First-principles data

formula; system; functional; remark; ZPL position for electron capture by a center of charge -1 [eV]; lattice relaxation energy for electron capture by the -1 charge state [eV]; ⟨ħω⟩ (e⁻ capture, initial q = -1) [meV]; classical electron capture barrier for charge state -1 [eV]; peak emission energy Eem for electron capture at charge -1 (if radiative) [eV]; emission linewidth at 300 K for electron capture by the -1 charge state [eV]
monoclinic zirconium(IV) oxide; Zr-site Cu (Cu_{Zr}); DFT-HSE06; further charges may be stable; 3.93; 1.13; 57; 1.73; 2.80; 0.67